{"compound": "IrNiTa", "space_group": "P63/mmc", "method": "r2SCAN", "volume of the unit cell [Å³]": 83.70, "number of formula units Z": 2, "volume per atom [Å³]": 13.95}
{"compound": "NbPdZn2", "space_group": "P4/nmm", "method": "r2SCAN", "volume of the unit cell [Å³]": 120.8, "number of atoms in the cell": 8}
{"compound": "FeNO2Sr", "space_group": "P4/mmm", "method": "AM05", "volume of the unit cell (Z = 1) [Å³]": 55.27}
{"compound": "CrAl3", "space_group": "I4/mmm", "method": "LDA", "volume of the unit cell [Å³]": 109.9, "number of formula units Z": 2}